DFT results

Q: What does r2SCAN+D4 give for monoclinic HgCl·H2O [C2]?
A: The volume of the conventional unit cell (20 atoms) is 331.0 Å³.

Task: estimate the MACE-MPA-0 (machine-learned potential) result for Ni3Sn2 [Pnma].
Answer: cell volume V 306.8 Å³ and number of formula units Z 4

Q: What does PET-MAD-S 1.6 (machine-learned potential) give for orthorhombic Ga3AlAs4 [Pmm2]?
A: The unit cell volume is 182.7 Å³, the number of atoms in the cell is 8 and the volume per atom is 22.84 Å³.

Task: estimate the SevenNet-0 (machine-learned potential) result for rhombohedral Ge3Si3N8 [R-3m].
Answer: unit cell volume (hexagonal axes) 392.0 Å³, number of formula units Z 3 and volume per atom 9.334 Å³

Q: What does MS1 give for SnTe [R3m]?
A: The unit cell volume (hexagonal axes, Z = 3) is 189.9 Å³ and the volume per atom is 31.65 Å³.

Q: What does DFT (r2SCAN) give for trigonal Si3As4 [P31c]?
A: The volume of the conventional unit cell is 651.9 Å³ and the number of formula units Z is 4.

Task: estimate the DFT (r2SCAN) result for tetragonal Y8Rh3Pd21 [P4mm].
Answer: unit cell volume 1091 Å³ and number of atoms in the cell 64

Q: What does DFT-PBEsol give for cubic PbSrZr2O6 [Fm-3m]?
A: The cell volume (Z = 4) is 565.9 Å³ and the volume per atom is 14.15 Å³.